formula & symmetry & method & result \\
\hline
K2CuFeF6 & I4/mmm & r2SCAN+U & conventional cell volume (20 atoms) 273.6 Å³ \\
orthorhombic W3Ir5 & Amm2 & MS-PBEl & conventional cell volume 231.4 Å³; number of formula units Z 2; volume per atom 14.46 Å³ \\
rhombohedral CuZnSn2O6 & R3 & PBE & conventional cell volume (hexagonal axes, 30 atoms) 355.7 Å³ \\
Si2S3 & R-3 & optB86b-vdW & conventional cell volume (hexagonal axes, 30 atoms) 681.3 Å³; volume per atom 22.71 Å³ \\